Computed values

Task: estimate the r²SCAN result for MoCuP2 (P63/mmc).
Answer: D(EF) 0.33 per eV per atom

Q: What does r2SCAN+rVV10 give for MgYb2Se4 (#227)?
A: The D(EF) is 0.32 per eV per atom.

Q: What does r2SCAN+U+rVV10 give for NiTl3Cl6 (#14)?
A: The D(EF) is 0.13 per eV per atom.

Q: What does r²SCAN give for V4AgSe8 (#12)?
A: The D(EF) is 0.27 per eV per atom.

Q: What does r²SCAN give for Sr8RhAgAu2 (P2/m)?
A: The D(EF) is 0.59 per eV per atom.

Q: What does r²SCAN give for FeCoAl2 (Pmma)?
A: The D(EF) is 0.47 per eV per atom.

Task: estimate the r²SCAN result for PdNa2H2 (#139).
Answer: D(EF) 0.068 per eV per atom

Task: estimate the r²SCAN result for Sn6AcLa (#123).
Answer: D(EF) 0.66 per eV per atom